Calculated properties

formula; space group; functional; result
InGaScAlO6; R3; MACE-MPA-0 (machine-learned potential); "volume of the conventional unit cell (hexagonal axes) 327.2 Å³; number of formula units Z 3"
rhombohedral RbIrF6; R-3m; DFT (r2SCAN); "unit cell volume (hexagonal axes, 24 atoms) 392.4 Å³; volume per atom 16.35 Å³"
tetragonal AgIn5S4Se4; P-42m; r²SCAN+D3(BJ)-ATM; cell volume V (Z = 1) 378.0 Å³
Ta7Co; Im-3m; hybrid DFT (HSE06); unit cell volume (Z = 2) 272.4 Å³
trigonal CsKBr2; P-3m1; DFT (PBEsol); "cell volume V 160.8 Å³; number of atoms in the cell 4; volume per atom 40.19 Å³"
orthorhombic Cu5Sb2; Ibam; DFT (r2SCAN); unit cell volume (Z = 4) 427.3 Å³
trigonal Hf2ZrC3; P-3m1; rev-vdW-DF2; "unit cell volume (Z = 1) 75.75 Å³; volume per atom 12.63 Å³"
tetragonal In2CdGeSe4; I-42m; r²SCAN+rVV10; "unit cell volume 423.5 Å³; number of formula units Z 2"
rhombohedral Sm2Cr15Ga2C3; R-3m; DFT (PBE); "unit cell volume (hexagonal axes, Z = 3) 845.5 Å³; volume per atom 12.81 Å³"
orthorhombic Li3SbSe2Te2; Cmm2; hybrid DFT (HSE06); "unit cell volume (16 atoms) 570.1 Å³; volume per atom 35.63 Å³"
hexagonal Hf2ZrN; P63/mmc; DFT (r2SCAN); "volume of the conventional unit cell 140.0 Å³; number of atoms in the cell 8"
1T-HfS2; P-3m1; DFT (LDA); conventional cell volume (Z = 1) 62.56 Å³
monoclinic Hf2BN; P21/m; DFT (PBEsol); "cell volume V 96.29 Å³; number of formula units Z 2"
monoclinic In4BrClI2; Cm; DFT (PBEsol); "cell volume 513.1 Å³; number of formula units Z 2"
rhombohedral LuZrO3F; R-3m; DFT (r2SCAN); "unit cell volume (hexagonal axes, Z = 6) 420.5 Å³; volume per atom 11.68 Å³"
CO2; P6222; SevenNet-l3i5 (machine-learned potential); "unit-cell volume (Z = 3) 75.36 Å³; volume per atom 8.374 Å³"
rhombohedral RuMoN2; R-3m; optB88-vdW; "unit cell volume (hexagonal axes) 121.4 Å³; number of atoms in the cell 12"
orthorhombic BaTl2S2Se2; Cccm; DFT (r2SCAN); "unit-cell volume 870.3 Å³; number of atoms in the cell 28; volume per atom 31.08 Å³"
tetragonal CdBeSiO4; I-4; DFT (r2SCAN); "conventional cell volume 161.6 Å³; number of atoms in the cell 14; volume per atom 11.54 Å³"
cubic Cu2Pt; Fd-3m; DFT (PBEsol); "conventional cell volume 298.4 Å³; number of formula units Z 8; volume per atom 12.43 Å³"
trigonal Zr2Se3Br; P-3m1; r²SCAN+rVV10; "unit cell volume 305.4 Å³; number of formula units Z 2"
In4Al3N2P5; R3m; DFT (PBEsol); "volume of the conventional unit cell (hexagonal axes, 42 atoms) 845.7 Å³; volume per atom 20.14 Å³"
trigonal Zr2PtS6; P-31m; PET-MAD-S 1.6+D3(BJ) (machine-learned potential); unit cell volume (Z = 1) 196.9 Å³
tetragonal YInAl2; P4/mmm; hybrid DFT (HSE06); unit cell volume (Z = 1) 83.66 Å³
monoclinic W3Zr2Si4; C2/m; DFT (PBEsol); unit cell volume (18 atoms) 280.3 Å³
tetragonal TaNb3Se2; P4mm; SCAN+rVV10; "unit-cell volume 113.9 Å³; number of atoms in the cell 6"
tetragonal MgBiSb2; P4/mmm; r²SCAN+rVV10; cell volume (Z = 1) 113.0 Å³
KPt2Se3; R-3m; r²SCAN+rVV10; "unit-cell volume (hexagonal axes) 895.3 Å³; number of formula units Z 6; volume per atom 24.87 Å³"
Ba3Zr2S7; P42/mnm; hybrid DFT (HSE06); unit cell volume (Z = 4) 1282 Å³
Ti3Cu; I4/mmm; OFR2; "volume of the unit cell 122.3 Å³; number of atoms in the cell 8; volume per atom 15.29 Å³"
tetragonal SrCa2NSb; P4/mmm; PET-MAD-S 1.6+D3(BJ) (machine-learned potential); "unit cell volume 120.5 Å³; number of formula units Z 1"
rhombohedral Mn2Co4GaSi; R-3m; DFT (PBEsol); "unit cell volume (hexagonal axes) 262.6 Å³; number of atoms in the cell 24"